* Ca₃MgGe₂ in Pn-3m: PET-OMAD-S (machine-learned potential) linear CTE α_avg (300 K) 14.16 10⁻⁶/K, Grüneisen parameter at 300 K 1.104, constant-pressure heat capacity at 300 K 145.32 J/(mol K), 298.15 K entropy 219.24 J/(mol K)
* LiCa₂IrN₂ in Pmmm: a learned potential, harmonic, on a structure that the potential relaxed and DFT didn't MLIP ratio of the top to the bottom of the first phonon gap (1 if gapless) 1.06, E_ZP (ML potential) 57.5 meV/atom, vibrational entropy at 298 K from a machine-learning potential 142.8 J/(mol K)
* YbYSn₄ in Amm2: r²SCAN, harmonic ω_upper/ω_lower of the lowest phonon gap (r2SCAN, 1 if none) 1, zero-point energy (r2SCAN) 18.2 meV/atom, lattice vibrational entropy (r2SCAN, T = 298 K) 273.6 J/(mol K)
* La₇Lu in P-6m2: PBEsol, quasi-harmonic to first order, at constant pressure, with the electrons' part, if any heat capacity at constant pressure at 300 K by PBEsol 206.4 J/(mol K)
* LaZnSn in P6₃/mmc: a learned potential, harmonic, on a structure that the potential relaxed and DFT didn't MLIP ratio of the top to the bottom of the first phonon gap (1 if gapless) 1.2, E_ZP (ML potential) 21.7 meV/atom, vibrational entropy at 298 K from a machine-learning potential 128.4 J/(mol K)
* SrIrSi in P2₁3: PBEsol, harmonic, at constant volume harmonic C_v(298 K) from PBEsol 69.3 J/(mol K)
* HfSn₃O₈ in Immm: GGA-PBEsol linear CTE α_avg (300 K) 3.167 10⁻⁶/K, Grüneisen parameter at 300 K 0.727, constant-pressure heat capacity at 300 K 228.2 J/(mol K), 298.15 K entropy 227.0 J/(mol K)
* ordered CdTe₀.₂₅Se₀.₇₅ in Cm: GGA-PBEsol linear CTE α_avg (300 K) 3.055 10⁻⁶/K, Grüneisen parameter at 300 K 0.330, constant-pressure heat capacity at 300 K 48.34 J/(mol K), 298.15 K entropy 89.38 J/(mol K)
* stishovite (silicon(IV) oxide) (SiO2), under 4 GPa: GGA-PBEsol softest optical mode frequency at q = 0 (negative if unstable) 211.7 cm^-1, linear CTE α_avg (300 K) 3.764 10⁻⁶/K, linear thermal expansion coefficient perpendicular to the c axis at 300 K 4.669 10⁻⁶/K, c-axis coefficient of thermal expansion (CTE) at 300 K 1.955 10⁻⁶/K, Grüneisen parameter at 300 K 1.166, constant-pressure heat capacity at 300 K 41.82 J/(mol K); vs measured: SiO2 (stishovite, P42/mnm) at ambient pressure: linear thermal expansion coefficient 7.8 10⁻⁶/K (along a, 300 K), linear thermal expansion coefficient 8 10⁻⁶/K (along a, 291 to 773 K), linear thermal expansion coefficient 4.1 10⁻⁶/K (along c, 298 to 673 K), Grüneisen parameter 1.273 (single crystal, 298 K, Hill average from single-crystal constants, Brillouin scattering), heat capacity 42.99 J/(mol K) (298 K)
* ordered Sc₀.₅Al₀.₅N in R-3m: GGA-PBEsol softest optical mode frequency at q = 0 (negative if unstable) 217.3 cm^-1, linear CTE α_avg (300 K) 7.680 10⁻⁶/K, linear thermal expansion coefficient perpendicular to the c axis at 300 K 7.506 10⁻⁶/K, c-axis coefficient of thermal expansion (CTE) at 300 K 8.026 10⁻⁶/K, Grüneisen parameter at 300 K 1.769, constant-pressure heat capacity at 300 K 36.08 J/(mol K)
* Y3Cu3Sb4 in I-43d: a learned potential, quasi-harmonic to first order, at constant pressure, on a structure that the potential relaxed and DFT didn't MLIP-predicted specific heat at constant pressure at 300 K 244 J/(mol K)
* GaAl₂N₃ in P3m1: GGA-PBEsol 298.15 K entropy 74.22 J/(mol K)